[DFT-r2SCAN] La3Ga4Al2 in C2/m: unscreened plasma frequency = 3.35 eV, rms band velocity at the Fermi level = 4.71 ×10⁵ m/s, figure of merit ρ_0λ = 21.5 ×10⁻¹⁶ Ω m², ħω_p,min = 2.81 eV, largest intraband plasma frequency = 3.60 eV, ρλ product along the best axis = 18.9 ×10⁻¹⁶ Ω m²
[DFT-r2SCAN] Mg6TiO8 in Fm-3m: density = 3.57 g/cm3, E_hull (compound itself excluded from the hull) = 32 meV/atom, atomisation energy per atom = 5.54 eV atom⁻¹
[HSE06+SOC] BaLu2O4 in Fd-3m, holes: thermoelectric power at 600 K and a carrier density of 1e+18 cm⁻³ = 773 μV/K, thermoelectric power at 600 K and a carrier density of 1e+19 cm⁻³ = 574 μV/K, thermoelectric power at 600 K and a carrier density of 1e+20 cm⁻³ = 376 μV/K, thermoelectric power at 600 K and a carrier density of 1e+21 cm⁻³ = 182 μV/K
[DFT-r2SCAN] TiNbSi in Pnma: interband ε_2 at 3 eV = 17, interband ε_2 at 5 eV = 9.1
[GFN1-xTB (tight binding)] Ge5Si2C in Cmm2, at p = 16 GPa: lowest optical phonon frequency at Γ (imaginary shown as negative) = 46.16 cm^-1
[HLE17] CaZrO3 in R-3c: calculated direct gap E_g,dir = 4.344 eV
[HSE06+SOC] CuTaO3 in Pnma, holes (remark: The holes are so heavy that they may hop rather than move in bands, which the calculation assumes): thermoelectric power at 300 K and a carrier density of 1e+18 cm⁻³ = 777 μV/K, thermoelectric power at 300 K and a carrier density of 1e+19 cm⁻³ = 579 μV/K, thermoelectric power at 300 K and a carrier density of 1e+20 cm⁻³ = 382 μV/K, thermoelectric power at 300 K and a carrier density of 1e+21 cm⁻³ = 194 μV/K
[r2SCAN+rVV10] Ge3TeSe2 in P3m1, for T = 300 K: median group velocity of heat-carrying phonons along the direction of highest thermal conductivity = 1.3 km s⁻¹, median relaxation time of heat-carrying phonons along the highest-κ direction = 4.5 ps